Q: What does EAM (force field) give for TiAu3 [Pm-3m, No. 221]?
A: The cell volume V is 70.00 Å³, the number of atoms in the cell is 4 and the volume per atom is 17.50 Å³.

Q: What does r²SCAN give for SrMg16Al12 [I-43m, No. 217]?
A: The cell volume V is 1173 Å³ and the number of atoms in the cell is 58.

Task: estimate the r²SCAN result for Nb5Ge3 [I4/mcm].
Answer: cell volume V 537.6 Å³ and number of formula units Z 4

Task: estimate the HSE result for half-Heusler LiCaAs.
Answer: cell volume V (12 atoms) 294.4 Å³

Q: What does revPBE give for ordered Li2AuSi0.5Sn0.5 [R3m, No. 160]?
A: The cell volume V (hexagonal axes) is 390.9 Å³ and the number of atoms in the cell is 24.

Q: What does r2SCAN+rVV10 give for BeBr2 [P42/nmc]?
A: The cell volume V (Z = 2) is 142.0 Å³ and the volume per atom is 23.66 Å³.

Q: What does r²SCAN give for SrNbO3F [Pna21, No. 33]?
A: The cell volume V is 334.3 Å³ and the number of formula units Z is 4.

Task: estimate the GGA-PBEsol result for TaV3WRu [Imm2, No. 44].
Answer: cell volume V (Z = 4) 340.7 Å³

Task: estimate the PET-OMat-S (machine-learned potential) result for Ti5WC2 [Pm, No. 6].
Answer: cell volume V (Z = 1) 113.8 Å³

Task: estimate the GGA-PBE result for Ca6CuPb2P [P21/c].
Answer: cell volume V (Z = 2) 636.0 Å³ and volume per atom 31.80 Å³

Q: What does MACE-MPA-0 (machine-learned potential) give for SiGeO4 [P21, No. 4]?
A: The cell volume V is 197.9 Å³, the number of formula units Z is 2 and the volume per atom is 16.49 Å³.

Q: What does PET-MAD-S 1.6+D3(BJ) (machine-learned potential) give for Sr4As2ClBr [P-1, No. 2]?
A: The cell volume V is 494.4 Å³ and the number of formula units Z is 2.

Q: What does r2SCAN+D3(BJ) give for ThAg2 [P6/mmm, No. 191]?
A: The cell volume V is 67.22 Å³ and the number of atoms in the cell is 3.

Task: estimate the r²SCAN result for Ta4Rh3Au5 [Cm, No. 8].
Answer: cell volume V (24 atoms) 394.4 Å³

Q: What does r²SCAN give for MgCdPb2P4 [I-4, No. 82]?
A: The cell volume V is 428.2 Å³, the number of formula units Z is 2 and the volume per atom is 26.76 Å³.

Task: estimate the PET-OMat-S (machine-learned potential) result for NiAs-type BaO.
Answer: cell volume V (4 atoms) 85.75 Å³